[HSE] platinum digermanide (Pnnm, no. 58): volume of the conventional unit cell (6 atoms) = 105.1 Å³
[r²SCAN] BaSrSnBiO6 (F-43m): volume of the conventional unit cell = 607.0 Å³, number of formula units Z = 4
[r²SCAN] K2HfH6 (P-62m, no. 189): volume of the conventional unit cell (9 atoms) = 112.6 Å³
[r²SCAN+U] Na2HgNiF6 (P21/c, no. 14): volume of the conventional unit cell = 258.2 Å³, number of atoms in the cell = 20, volume per atom = 12.91 Å³
[WC] BaSr2MgO (P4/mmm, no. 123): volume of the conventional unit cell (5 atoms) = 149.3 Å³
[GGA-PBE] lead palladium oxide (Imma, no. 74): volume of the conventional unit cell (16 atoms) = 252.2 Å³
[GGA-PBE] perovskite thallium manganese trifluoride (remark: not the ground state): volume of the conventional unit cell = 79.56 Å³, number of atoms in the cell = 5, volume per atom = 15.91 Å³
[EAM (force field)] WPtPd (Imm2): volume of the conventional unit cell = 96.41 Å³, number of atoms in the cell = 6, volume per atom = 16.07 Å³
[r²SCAN+rVV10] Pb3SnSe4 (I4/mmm, no. 139): volume of the conventional unit cell (16 atoms) = 455.1 Å³
[PET-OMat-S (machine-learned potential)] Sr4TeSI2 (P2/m, no. 10): volume of the conventional unit cell = 283.2 Å³, number of atoms in the cell = 8
[MS-B86bl] HfBi2 (P4/nmm): volume of the conventional unit cell = 159.9 Å³, number of atoms in the cell = 6
[HISS] NiPt (Pm-3m): volume of the conventional unit cell (Z = 1) = 25.32 Å³, volume per atom = 12.66 Å³